Simulation summary

ZrFeNi₂Pd₂ [Imm2] by PET-OMat-S (machine-learned potential) (remark: doubtful: the cell and its end members may not have kept one structure) => energy of mixing from ZrFeNi4 and ZrFePd4 in the F-43m structure 3.443 meV/atom